According to r²SCAN, LiSiBO4 [R3, #146] has a magnetic moment of 0.00 μB per formula unit.
According to PBEsol+SOC, Sr3CoO6 [C2/m] (remark: another spin order may be lower) has a total magnetic moment of 3.00 μB/formula unit.
According to HSE06, LaSbSiO6 [P312, #149] has a total spin moment of 0.00 μB/formula unit.
At the r²SCAN level, Co5Th8Si9 [Amm2, #38] (remark: the magnetic order is undecided) shows a total spin moment of 0.16 μB/formula unit.
According to r²SCAN, Ti2Mn2La2O11 [Cm, #8] has a net magnetisation per formula unit of 0.00 μ_B.
According to OFR2, AlPt2V [Fm-3m, #225] (remark: another spin order may be lower) has a total magnetic moment of 2.13 μB per formula unit.
At the r2SCAN+rVV10 level, Ba2KSbO [P4/mmm, #123] shows a total spin moment of 0.00 μB/formula unit.
At the r2SCAN+rVV10 level, Bi2O(SO4) [C2/m] shows a total magnetic moment of 0.00 μB per formula unit.
At the r²SCAN level, SrTi5O11 [P21/c] shows a total spin moment of 0.00 μB/formula unit.
At the vdW-DF-cx level, MoNb2ZrS8 [P3m1, #156] shows a net magnetisation of 0.00 μB per formula unit.
According to WC, ZnRh3Ag2 [P4/mmm, #123] (remark: another spin order may be lower) has a magnetic moment of 0.57 μB/formula unit.
According to r2SCAN+U, TiTaO4 [Pc] (remark: the magnetic order is undecided) has a total spin moment of 1.00 μB/formula unit.